At the r²SCAN+rVV10 level, TcRb$_2$I$_4$Br$_2$ (C2/m, No. 12) shows a m*$_h$,b of 0.61 m₀, an effective mass of holes along c* of 0.64 m₀ and an a-axis hole mass m$_h$,a of 12 m₀. At the r²SCAN+U level, CrMnLaCaO$_6$ (Pc, No. 7) shows a hole effective mass m$_h$* at 17° from [001] of 4.7 m₀ and a hole mass transverse to that direction of 4.2 m₀. At the DFT-r2SCAN level, Al2TeO6 (P42/mnm) shows a valence-band hole effective mass within the ab plane of 1.2 m₀ and a hole effective mass along the c axis of 1.8 m₀. At the r²SCAN+U level, Bi2NiTiO6 (P21/c) shows a hole effective mass at 16° from the normal to the ab plane of 1.6 m₀, a m*$_h$,b of 2.1 m₀ and a m$_h$ at 16° to [100] of 2.8 m₀.